Computed values

Ba2Pd3O4Cl2 (space group #139) by r²SCAN → calculated density 5.29 g cm⁻³, signed distance to the hull of all other phases (positive above) 145 meV per atom, cohesion energy 4.30 eV atom⁻¹
LiNiSb (space group #216) by r²SCAN → calculated density 6.17 g cm⁻³, signed distance to the hull of all other phases (positive above) 83 meV per atom, cohesion energy 3.29 eV atom⁻¹, density of states at the Fermi level 0.54 per eV per atom
ordered Ta0.5Nb0.5CoB2 (space group #26) by r²SCAN → calculated density 9.57 g cm⁻³, cohesion energy 6.68 eV atom⁻¹, density of states at the Fermi level 0.34 per eV per atom
NaCuO2 (space group #12) by r²SCAN → calculated density 4.32 g cm⁻³, cohesion energy 3.82 eV atom⁻¹
ScW3Re2B4 (space group #47) by r²SCAN → calculated density 14.59 g cm⁻³, cohesion energy 7.20 eV atom⁻¹, density of states at the Fermi level 0.398 per eV per atom
Sr2CrOsO6 (space group #155) by r²SCAN+U → calculated density 7.12 g cm⁻³, signed distance to the hull of all other phases (positive above) 21 meV per atom
CrZnSbTe (space group #156) by r²SCAN → calculated density 6.07 g cm⁻³, signed distance to the hull of all other phases (positive above) 191 meV per atom, cohesion energy 2.61 eV atom⁻¹, density of states at the Fermi level 0.37 per eV per atom
wolframite-type ScTaO4 (space group P2/c) by PBEsol → calculated density 6.95 g cm⁻³
CsNa3O2 (space group P-3m1) by r²SCAN+rVV10 → calculated density 3.58 g cm⁻³, cohesion energy 2.97 eV atom⁻¹
AlTi4N3 (space group #187) by r²SCAN → calculated density 4.76 g cm⁻³, signed distance to the hull of all other phases (positive above) 33 meV per atom, density of states at the Fermi level 0.16 per eV per atom; vs measured: AlTi4N3 (P63/mmc): density = 4.76 g/cm³
MgAl2O4 spinel (space group Fd-3m) by r²SCAN+rVV10 → calculated density 3.60 g cm⁻³, signed distance to the hull of all other phases (positive above) -33 meV per atom, cohesion energy 6.26 eV atom⁻¹; vs measured: density = 3.578 g/cm³ (single crystal), cohesive energy = 6.101 eV per atom
Tl2ZnBr4 (space group #11) by r²SCAN+rVV10 → calculated density 5.95 g cm⁻³, signed distance to the hull of all other phases (positive above) -20 meV per atom, cohesion energy 2.76 eV atom⁻¹
CaBiO2Br (space group #12) by r²SCAN+rVV10 → calculated density 6.20 g cm⁻³, cohesion energy 4.55 eV atom⁻¹
Zr2IrCu (space group #225) by PBE → calculated density 10.20 g cm⁻³, signed distance to the hull of all other phases (positive above) 43 meV per atom, cohesion energy 6.33 eV atom⁻¹, density of states at the Fermi level 0.87 per eV per atom
ZrVF6 (space group #123) by r²SCAN+U → calculated density 3.11 g cm⁻³
ordered CsMg0.5Hg0.5F3 (space group #164) by r²SCAN+rVV10 → calculated density 5.19 g cm⁻³, signed distance to the hull of all other phases (positive above) 73 meV per atom, cohesion energy 3.77 eV atom⁻¹